- monoclinic BaAg2SnS2Se2 (space group C2, #5), Te incorporated on the Se sublattice (Te_{Se}), 1 of 8 replaced: PET-OMAD-S (machine-learned potential) substitution energy 0.5 eV
- orthorhombic Ti3Cu4Al (space group Pmm2, #25), Ge incorporated on the Al sublattice (Ge_{Al}), 1 of 4 replaced: OFR2 (remark: doubtful: it includes the strain energy of another functional's geometry) substitution energy 0.1 eV
- tetragonal TiRu3RhAl3 (space group P4mm, #99), Mn incorporated on the Ti sublattice (Mn_{Ti}), 1 of 4 replaced: GGA-PBEsol substitution energy 1.8 eV
- tetragonal LiCu2SbSe4 (space group I-42m, #121), Mg incorporated on the Sb sublattice (Mg_{Sb}), 1 of 4 replaced: HSE substitution energy 0.6 eV
- tetragonal AgAlTe2 (space group I-42d, #122), Ni incorporated on the Ag sublattice (Ni_{Ag}), 1 of 8 replaced: SOGGA substitution energy 0.8 eV
- monoclinic ordered Ga0.25Al0.75BN2 (space group Cm, #8), P incorporated on the N sublattice (P_{N}) (site 3 of 8), 1 of 16 replaced: vdW-DF (remark: doubtful: it includes the strain energy of another functional's geometry) substitution energy 7.1 eV
- 9R-BaRuO3 (space group R-3m), F substituting for O (site 2 of 2), 1 in 18: HSE (remark: doubtful: the cells may differ in a second way, such as a distortion that only some of them made, so their differences needn't come from the stated change) substitution energy -1.7 eV
- hexagonal BaTaSe3 (space group P63/mmc, #194), Sc incorporated on the Ba sublattice (Sc_{Ba}), 1 of 6 replaced: BEEF-vdW (remark: doubtful: it includes the strain energy of another functional's geometry) substitution energy 1.9 eV
- tetragonal CaZn2GaAl (space group I-4m2, #119), In incorporated on the Zn sublattice (In_{Zn}), 1 of 10 replaced: GGA-PBEsol substitution energy 0.3 eV
- Sn3Ge4 (space group R-3m), Ga substituting for Ge (site 2 of 4), 1 in 24: HSE (remark: doubtful: it includes the strain energy of another functional's geometry) substitution energy 0.3 eV
- monoclinic NbWS4 (space group Cm, #8), Ta incorporated on the Nb sublattice (Ta_{Nb}) (site 1 of 2), 1 of 6 replaced: rVV10 substitution energy 0.0 eV
- tetragonal CuCd2GaTe4 (space group I-42m, #121), In incorporated on the Cd sublattice (In_{Cd}), 1 of 8 replaced: LDA (remark: doubtful: it includes the strain energy of another functional's geometry) substitution energy 0.6 eV
- orthorhombic Sc2AlN3 (space group Pmmn, #59), In incorporated on the Sc sublattice (In_{Sc}) (site 2 of 2), 1 of 16 replaced: LDA (remark: doubtful: it includes the strain energy of another functional's geometry) substitution energy 4.9 eV
- In3PAsSb (space group Pm), S substituting for As (site 1 of 2), 1 in 4: HSE (remark: doubtful: it includes the strain energy of another functional's geometry) substitution energy 0.3 eV
- Ag2ZnSnS4 (space group I-42m), Pt substituting for Sn, 1 in 4: r²SCAN (remark: doubtful) substitution energy 2.4 eV
- trigonal Pt2Si (space group P31m, #157), Nb incorporated on the Pt sublattice (Nb_{Pt}) (4-fold site), 1 of 18 replaced: MS-PBEl (remark: doubtful: a reported test of magnetic order or of stability may not show what is said of it) substitution energy 1.5 eV
- MgTa2S4 (space group Imm2), P substituting for S (4-fold site), 1 in 20: HSE substitution energy 1.7 eV
- Pd20Te7 (space group R-3), Au substituting for Pd (site 3 of 4), 1 in 20: HSE substitution energy 0.8 eV
- orthorhombic LaSc2BiO6 (space group Pmm2, #25), Sb incorporated on the Bi sublattice (Sb_{Bi}), 1 of 4 replaced: r2SCAN+SOC (remark: doubtful: it includes the strain energy of another functional's geometry) substitution energy -0.6 eV
- trigonal In6NP5 (space group P3m1, #156), Si incorporated on the N sublattice (Si_{N}), 1 of 4 replaced: MS1 (remark: doubtful: it includes the strain energy of another functional's geometry) substitution energy -0.1 eV
- orthorhombic Hf2Zn3Al3 (space group Pmmm, #47), Ga incorporated on the Zn sublattice (Ga_{Zn}) (next to 4 Al, 4 Hf and 4 Zn), 1 of 12 replaced: r²SCAN substitution energy -0.3 eV
- trigonal ordered Hf0.5Ti1.5AlC (space group P3m1, #156), Mg incorporated on the Ti sublattice (Mg_{Ti}) (site 3 of 3), 1 of 12 replaced: r²SCAN substitution energy 2.4 eV
- rhombohedral ordered Ga2.5Al0.5N2P (space group R3, #146), B incorporated on the Ga sublattice (B_{Ga}) (next to 4 N), 1 of 10 replaced: r²SCAN substitution energy 3.0 eV
- hexagonal ordered InSe0.75S0.25 (space group P63mc, #186), As incorporated on the Se sublattice (As_{Se}) (site 3 of 3), 1 of 18 replaced: rVV10 substitution energy 1.5 eV